Compound, Space group, Theory, Bulk modulus [GPa]
Ca2VWO6, P21/c, r2SCAN+U, 177
intermetallic Y4Mg3Rh2, No. 10, r2SCAN, 51
YLuVAsO8, I-4m2, SevenNet-l3i5 (machine-learned potential), 129
intermetallic Eu2Mg4AgAu, No. 38, r2SCAN, 41
C7H5NO5Pb, No. 14, r2SCAN+rVV10, 31
Cu3SiSe2S2, No. 5, r2SCAN, 82
ZnBeWMoN4, No. 160, r2SCAN, 279
RhPtInSb (rhodium platinum indium antimonide), No. 31, r2SCAN+rVV10, 117